DFT results

CaN2I2 (space group C2/m) was studied in r2SCAN+rVV10, where its field gradient Vzz (Ca) equals 0.122 ×10²¹ V/m², its field gradient's asymmetry (Ca) equals 0.17, its quadrupole coupling size (Ca) equals 0.120 MHz, its highest NQR line (Ca) equals 0.026 MHz, its field gradient Vzz (N) equals -11.5 ×10²¹ V/m² and its field gradient's asymmetry (N) equals 0.00.